Simulation summary

| Formula | Space group | Theory | Result |
|---|---|---|---|
| monoclinic CaAsO₂I | P2₁/m | HSE06 | theoretical band gap 3.89 eV |
| monoclinic Rb₂UO₂I₄ | C2/m | r2SCAN+rVV10 shifted to the HSE06 gap | RI at 589 nm (vibration direction 35° from a) 1.83; principal refractive index at 589 nm (axis inclined 43° to c) 2.11; refractive index along the b axis at 589 nm 2.17 |
| rhombohedral MgPt₂Zn₂Ga₂ | R-3m | r²SCAN | enthalpy of formation -0.58 eV/atom |
| triclinic CsNa₃PbO₄ | P-1 | r2SCAN shifted to the HSE06 gap | direct absorption edge (α = 1 μm⁻¹) 3.05 eV; theoretical offset of the absorption onset above the band gap 0.02 eV; direct absorption edge (α = 10 μm⁻¹) 3.44 eV; direct absorption coefficient at 589 nm 0.00 per μm; limiting efficiency of a 0.5-micrometre-thick solar cell based on the direct absorption spectrum 4.0 % |
| orthorhombic Cu₄ZnFeGe₂S₈ | Amm2 | r²SCAN | 1D u_rms(Cu) at 0 K 0.052 angstrom; 1D u_rms(Zn) at 0 K 0.048 angstrom; 1D u_rms(Fe) at 0 K 0.047 angstrom; 1D u_rms(Ge) at 0 K 0.040 angstrom; 1D u_rms(S) at 0 K 0.049 angstrom |
| Na2In2(HPO4)4·H2O | P-1 | r²SCAN | electron effective mass m* 0.51 mₑ |
| W2CoNi | Pmm2 | HSE06 | lowest zone-center optical phonon frequency (negative if imaginary) 69.73 cm-1 |
| monoclinic Cu₃GeSeS₃ | Cm | r²SCAN | Fermi-level DOS projected onto Cu 3d orbitals (per eV per Cu atom) 0.67; Fermi-level DOS projected onto Ge 4s orbitals (per eV per Ge atom) 0.010; Fermi-level DOS projected onto Ge 4p orbitals (per eV per Ge atom) 0.043; Fermi-level DOS projected onto Se 4p orbitals (per eV per Se atom) 0.81; Fermi-level DOS projected onto S 3p orbitals (per eV per S atom) 0.53 |
| C54 titanium disilicide | Fddd | TM | DOS within ~0.2 eV of E_F 0.361 states/eV per atom |
| trigonal CsSrVBr₆ | P312 | HSE06 | largest magnitude of the magnetisation integrated over one V-centred atomic sphere 1.85 μB |
| triclinic C₁₄H₁₃BrO₃ | P-1 | r2SCAN+rVV10 | effective mass of holes at an angle of 10° to [1−1−1] 6.8 mₑ; effective mass of holes at an angle of 24° to [110] 14 mₑ; effective mass of holes at an angle of 3° to [1−11] 25 mₑ |
| Cs3Sb2I9 | P-3m1 | r2SCAN+rVV10 | ab-plane effective electron mass 0.27 mₑ; m_e* along c 0.33 mₑ |